DFT results

At the AM05 level, Mg5ZnSe (P4/mmm) shows a volume of the unit cell of 152.4 Å³ and a number of atoms in the cell of 7.